At the r2SCAN level, HfMgS5Sr2 (Cmc2_1) shows a bulk modulus of 41 GPa.
At the r2SCAN level, Ca2GaNi2 (Immm) shows an energy of formation of -0.33 eV per atom.
According to r²SCAN+rVV10, F12P4Pd (I-43m) has a bulk modulus of 13 GPa.
At the r²SCAN+rVV10 level, GeSe3V (P2_1/m) shows an elastic constant (C11) of 141 GPa, an elastic constant (C12) of 24.9 GPa, an elastic constant (C13) of 15.1 GPa, an elastic constant (C22) of 127 GPa, an elastic constant (C23) of 13.0 GPa and an elastic constant (C33) of 43.0 GPa.
According to HSE06, AlIn5N3P3 (P3m1) has an elastic Debye temperature of 349.1 K.
At the r²SCAN+rVV10 level, AgGaTeSe (I212121) shows a field gradient Vzz (Te) of -26.1 ×10²¹ V/m², a field gradient's asymmetry (Te) of 0.94, a field gradient Vzz (Se) of -20.5 ×10²¹ V/m² and a field gradient's asymmetry (Se) of 0.60.
According to HSE06, a native F interstitial (F_i) in Ba3F3N (P2_1/m) (remark: further charges may be stable) has a transition level above valence band (0/-1) of 0.53 eV and a transition level below conduction band (0/-1) of 1.75 eV.
At the r2SCAN level, F6InNaSn (P312) ((0001)-plane biaxial strain: -0.5%) shows a volume of 18.0 Å³ per atom.
At the r2SCAN level, BaGe2 (P-3m1) shows a permittivity at 633 nm (ε1) of 10 and a permittivity at 633 nm (ε2) of 17.
According to r²SCAN+U, CrO10Si4 (P-1) has a shear modulus of 28.2 GPa, a Young's modulus of 68.7 GPa, a Poisson ratio of 0.22, a density of 2.34 g/cm³, a hydrostatic bulk modulus of 33.8 GPa and a universal anisotropy index of 2.4.
At the r²SCAN+rVV10 level, P63/mmc Hf(0001) on P63/mmc Hf3Al3C5(0001) shows a work of separation of 3.53 J/m², a shortest distance across of 2.76 Å and a contact potential of 1.36 eV.
According to r²SCAN+rVV10, Ge30Sb21S49 glass (remark: a learned potential made the glass) has a density of 3.98 g/cm³.
At the r²SCAN+rVV10 level, BiSe3Y (P2_1/m) shows an energy of formation of -1.28 eV per atom.
At the r²SCAN+U+rVV10 level, Cl2Co4O12SrTe4 (C2/c) shows a shear modulus of 21 GPa and a Young's modulus of 54 GPa.
At the r²SCAN+U level, Li2MnO6Ru (C2) shows a mean electron mass of 4.10 electron masses.
According to HSE06, the KO12P4Sm(010) surface (C2/c) (outermost layer 2 O, subsurface 2 O, from the bulk band edges) (remark: 4f levels left out) has a surface ionization energy of 8.76 eV.